We ran HSE on Rb2AuAs [Cmcm, No. 63] and found that its computed Eg (direct) is 1.58 eV.

We ran HSE on RbAl(CN2)2 [I4/mcm, No. 140] and found that its computed Eg (direct) is 4.91 eV.

When GdO(OH) [P2_1/m, No. 11] is calculated with r²SCAN, the ρ_calc is 6.81 g/cm³, the E_compound − E_competing phases is -27 meV/atom and the cohesive energy per atom is 5.79 eV per atom.

When ScSbO4 [Cmmm, No. 65] is calculated with HSE, the E_form is -2.4 eV per atom.

We ran GGA-PBEsol on VW2MoC4 [Pmm2] and found that its lowest optical-branch frequency at the BZ center (negative for an imaginary mode) is 173.1 cm-1, its electron-phonon coupling constant λ is 0.387 and its electron MFP at 300 K is 6.809 nm.

When Cs2Pt3Po4 [C2/m, No. 12] is calculated with r2SCAN+rVV10, the E_form is -0.5 eV per atom.

When the (0001) surface of 4H-Ag [P63/mmc] (4.7 Å film) is calculated with SCC-DFTB (tight binding), the density of electronic states g(E) within roughly 0.2 eV on either side of the Fermi level is 0.349 states/eV per atom.

We ran r2SCAN+rVV10 on K2PoI6 [Fm-3m, No. 225] and found that its computed EP at the smallest direct gap is 3.68 eV and its computed absorption onset offset E_onset − Eg is 0.38 eV.

When YP12I3 [P-1, No. 2] is calculated with r2SCAN+rVV10, the DOS effective mass of electrons mde is 0.39 mₑ, the lightest principal electron mass is 0.11 mₑ, the electron effective mass in the heaviest direction is 1.19 mₑ, the energy of the next band above the CBM at the same k-point, relative to the CBM is 0.27 eV, the hole density-of-states effective mass is 1.06 mₑ and the hole effective mass in the lightest direction is 0.11 mₑ.

We ran r²SCAN on Rb2Te [P6_3/mmc, No. 194] and found that its ρ_calc is 3.86 g/cm³, its E_compound − E_competing phases is 31 meV/atom and its cohesive energy per atom is 2.43 eV per atom. In experiments on Rb2Te (phase not stated), the density is 3.62 g/cm³ (pycnometric).

When PbHgO2 [R-3m, No. 166] is calculated with r²SCAN, the computed Eg (direct) is 2.09 eV.

When TiTeI [R3m, No. 160] is calculated with r2SCAN+rVV10, the ρ_calc is 5.63 g/cm³, the E_compound − E_competing phases is 7 meV/atom and the cohesive energy per atom is 3.86 eV per atom.